Computed values

Task: estimate the r2SCAN+rVV10 result for the ScRh3 (100) (Pm-3m)/Mo2N (001) (I4_1/amd) interface.
Answer: separation work 4.06 J/m2, shortest interatomic distance across the interface 2.18 angstrom and contact potential 1.24 eV

Task: estimate the r2SCAN result for Na4MgIn3 (space group P-4m2, tetragonal).
Answer: electronic DOS at the Fermi energy 0.26 per eV per atom